Simulation summary

r2SCAN+rVV10 predicts that IrTeI in No. 11 has a cell volume (Z = 2) of 170.9 Å³.
r2SCAN+rVV10 predicts that beta-CdIn$_2$Se$_4$ in No. 82 has a cell volume of 400.0 Å³, a number of formula units Z of 2 and a volume per atom of 28.57 Å³.
r2SCAN+rVV10 predicts that Rb2AgRhCl6 in P-3m1 has a cell volume of 266.5 Å³, a number of atoms in the cell of 10 and a volume per atom of 26.65 Å³.
r2SCAN+rVV10 predicts that Rb2AsTe2 in P-1 has a cell volume (Z = 2) of 426.7 Å³.
r2SCAN predicts that IrAsO$_4$ in No. 109 has a cell volume (24 atoms) of 246.2 Å³.
r2SCAN+rVV10 gives CdFeRh4Al2 in P4/mmm a cell volume of 111.2 Å³ and a number of atoms in the cell of 8.
r2SCAN gives YMoN2 in Pnma a cell volume (16 atoms) of 191.8 Å³.
PBE+U gives Cr$_4$OF$_{11}$ in No. 5 a cell volume of 401.0 Å³ and a number of atoms in the cell of 32.